DFT results

Task: estimate the r2SCAN+rVV10 result for the (10-17) surface of In2Sb2Te3 (R-3m).
Answer: surface formation energy 0.48 J m-2

Task: estimate the hybrid DFT (HSE06) result for chlorine incorporated on the tellurium sublattice adjacent to chlorine incorporated on the tellurium sublattice (ClTe–ClTe) in zinc-blende cadmium(II) telluride (remark: the host may rearrange around Cl_Te–Cl_Te(0)).
Answer: metastable donor level (0/+1) above Ev 1.03 eV and metastable donor ionization energy (0/+1) 0.48 eV

Q: What does DFT (r2SCAN) give for Sr2PdH4 (I4/mmm, #139)?
A: The electron band mass is 0.43 m₀.

Task: estimate the DFT (r2SCAN) result for BiCoSe2 (R-3m).
Answer: Bi 6s contribution to N(EF) in states per eV per Bi atom 0.029, Bi 6p contribution to N(EF) in states per eV per Bi atom 0.39, Co 3d contribution to N(EF) in states per eV per Co atom 0.070 and Se 4p contribution to N(EF) in states per eV per Se atom 0.061

Task: estimate the DFT (r2SCAN) result for Cu2ZnSnSe3S (P1).
Answer: electron effective mass mn* (density of states) 0.061 m₀, Nc at 300 K 3.8e+17 cm^-3, spacing of the two lowest CBs 1.69 eV, effective mass of a hole (m*h) 0.71 m₀, hole DOS effective mass 1.0 m₀ and Nv at 300 K 2.6e+19 cm^-3

Task: estimate the r2SCAN+U result for WMoO6 (P21/c).
Answer: mean atomic volume 13.3 A^3/atom

Q: What does DFT (r2SCAN) give for the interchange of one Sc atom and one W atom in Sc6WO12 (R-3, #148) (charge: 0)?
A: The energy cost of swapping two nearby atoms is 1.70 eV.

Q: What does DFT (PBEsol) give for Fe2BiSbO8 (Immm, #71) (+1.6% uniaxial strain along [100])?
A: The largest on-site spin moment is 1.804 μ_B, the E(ε) − E(0) is 2.074 meV per atom and the tension-positive uniaxial stress is 3.766 GPa.

Q: What does hybrid DFT (HSE06) give for C4H11GaN2S2 (P2_1/c, #14)?
A: The calculated smallest valence-to-conduction band separation at the same k-point is 5.01 eV and the bandgap calculated with spin–orbit coupling (SOC) is 4.88 eV.

Task: estimate the DFT (r2SCAN) result for the SrAuAl4(110) surface (Cmcm, #63).
Answer: surface formation energy 0.91 J m-2

Q: What does DFT (r2SCAN) give for gadolinium orthoaluminate perovskite (Pnma, #62)?
A: The modulus of rigidity is 123 GPa and the elastic modulus is 307 GPa.
Experimentally, it has a shear modulus of 120 GPa (perovskite, isotropic aggregate value).

Task: estimate the DFT (r2SCAN) result for TaMo3 (P4/nmm).
Answer: mean atomic volume 16.2 A^3/atom

Q: What does DFT (r2SCAN) give for Ba3Pd2Sn3 (Cmcm, #63)?
A: The main component Vzz of the EFG tensor at Pd is 9.04 ×10²¹ V/m², the asymmetry parameter of the electric field gradient at Pd is 0.83, the absolute value of the nuclear quadrupole coupling constant of palladium is 144 MHz and the Pd NQR frequency ν_NQR (highest line) is 39.2 MHz.

Task: estimate the DFT (r2SCAN) result for Cu7Ag (C2/m, #12).
Answer: worst-axis ρ0λ 7.68 ×10⁻¹⁶ Ω m²

Q: What does HSE06 + SOC give for In0.1875Al0.125Ga0.6875As/In0.1875Al0.8125As0.8125P0.1875 on GaAs(001)?
A: The conduction band offset (In0.1875Al0.8125As0.8125P0.1875 relative to In0.1875Al0.125Ga0.6875As) is 0.192 eV, the valence band offset (In0.1875Al0.125Ga0.6875As relative to In0.1875Al0.8125As0.8125P0.1875) is 0.478 eV, the calculated bandgap of In0.1875Al0.125Ga0.6875As is 1.23 eV and the calculated bandgap of In0.1875Al0.8125As0.8125P0.1875 is 1.90 eV.

Q: What does r2SCAN + SOC give for electrons as charge carriers in HfGeSe (P4/nmm, #129) (remark: The undoped crystal's own electrons and holes change the coefficient by 10 μV/K or more up to 10²⁰ per cm³ at 300 K, up to 10²¹ at 600 K and up to 10²¹ at 900 K, and the second set's often at heavier doping and lower temperature too. Those values, of which some even have their sign reversed, hang on the overlap, and on giving electrons and holes the same relaxation time. r2SCAN can close a real gap. HSE06 gives these bands no gap)?
A: The thermopower at 900 K for a doping level of 1e+18 cm⁻³ is 23 μV K⁻¹, the thermopower at 900 K for a doping level of 1e+19 cm⁻³ is 23 μV K⁻¹ and the thermopower at 900 K for a doping level of 1e+20 cm⁻³ is 13 μV K⁻¹.

Task: estimate the DFT (r2SCAN) result for MgBe2N2 (P-3m1).
Answer: average Mg Bader charge 1.71 e, average Be Bader charge 1.71 e and average N Bader charge -2.57 e

Task: estimate the r2SCAN + SOC result for hole carriers in CaAg2MgF6 (P2_1/c, #14) (remark: The holes are so heavy that they may hop rather than move in bands, which the calculation assumes).
Answer: thermopower at 300 K for a doping level of 1e+18 cm⁻³ 823 μV K⁻¹, thermopower at 300 K for a doping level of 1e+19 cm⁻³ 624 μV K⁻¹, thermopower at 300 K for a doping level of 1e+20 cm⁻³ 426 μV K⁻¹ and thermopower at 300 K for a doping level of 1e+21 cm⁻³ 225 μV K⁻¹

Task: estimate the r2SCAN+rVV10 result for RePCl9 (P-1, #2).
Answer: largest sphere-integrated spin magnetisation 1.73 μ_B

Task: estimate the r2SCAN + SOC result for Na2AgRhBr6 (R3, #146).
Answer: r2SCAN+SOC band gap 1.35 eV

Task: estimate the r2SCAN+rVV10 result for Rb3Bi3SnS8 (R-3m).
Answer: electron band mass 0.54 m₀

Task: estimate the DFT (r2SCAN) result for CaCo4Ge6 (I-42m, #121) (remark: metallic, and in good metals electrons carry most of the heat).
Answer: B/G 1.98, longitudinal acoustic velocity 5.63 km/s, transverse sound velocity 3.09 km/s, average speed of sound 3.45 km/s, characteristic Debye temperature Θ 416 K and minimum phonon thermal conductivity 1.1 W/(m·K)

Q: What does DFT (r2SCAN) give for CuInO3 (R3m, #160)?
A: The Im ε_inter at ħω = 3 eV is 6.7 and the Im ε_inter at ħω = 5 eV is 2.8.

Q: What does DFT (r2SCAN) give for Ti2NiSi2 (P4/mbm)?
A: The formation energy from the elements is -0.76 eV atom⁻¹.